Computed values

compound	space group	theory	result
NNa4O4Re	I4	r²SCAN	conventional cell volume 250.6 Å³; number of formula units Z 2
NbVW2	Fm-3m	LDA	cell volume V 239.6 Å³; number of atoms in the cell 16
CNRb	Pmmn	MACE-MPA-0 (machine-learned potential)	volume of the conventional unit cell 156.6 Å³; number of formula units Z 2
Ca2FeO6Sb	R3	r2SCAN+U	volume of the conventional unit cell (hexagonal axes) 353.7 Å³; number of formula units Z 3; volume per atom 11.79 Å³